Simulation summary

Within DFT (r2SCAN), orthorhombic ordered Sc3.5In1.5N (Cmmm) is found to have a bulk modulus of 97 GPa.
Within DFT (r2SCAN), monoclinic Sc-Hf-Pd compound ScHf3Pd4 (Pm) is found to have a bulk modulus of 143 GPa.